Computed values

the study of adsorption in BEEF-vdW (on RPBE's structures) predicts that a (0001)-oriented surface of CaZr<sub>8</sub>Mo<sub>4</sub>Sn<sub>3</sub>B<sub>20</sub> (P-3m1) has a spread of the adsorption energy of H over BEEF-vdW's ensemble of 0.07 eV, a spread of the adsorption energy of CO over BEEF-vdW's ensemble of 0.16 eV and a spread of the adsorption energy of H less that of CO over BEEF-vdW's ensemble of 0.14 eV.